Computed values

Within r2SCAN, against HSE06's band edges, a Mg interstitial defect (Mg_{i}) in monoclinic HfO2 is found to have a trap depth of the deepest defect level, relative to the nearest band edge of 0.87 eV. the indium tin telluride InSnTe in R-3m, rhombohedral was studied in HSE06 + SOC, where its undoped a-axis Seebeck coefficient at 300 K equals -275 μV K⁻¹, its undoped a-axis Seebeck coefficient at 600 K equals -116 μV K⁻¹, its undoped a-axis Seebeck coefficient at 900 K equals -89 μV K⁻¹, its thermoelectric power of the undoped crystal parallel to the c axis at 300 K equals -60 μV K⁻¹, its thermoelectric power of the undoped crystal parallel to the c axis at 600 K equals -87 μV K⁻¹ and its thermoelectric power of the undoped crystal parallel to the c axis at 900 K equals -91 μV K⁻¹.